Simulation summary

r²SCAN gives CsPbCl₂F in P4/mmm, no. 123 a total spin moment per formula unit of 0.00 μB.
RPBE predicts that MnPTe₃ in C2/m, no. 12 (remark: another spin order may be lower) has a total spin moment per formula unit of 3.75 μB.